GGA-PBE predicts that PbBa2 (Pnma, #62) has a total spin moment per formula unit of 0.00 μB.
r²SCAN gives CaCsSb (P4/nmm, #129) a total spin moment per formula unit of 0.00 μB.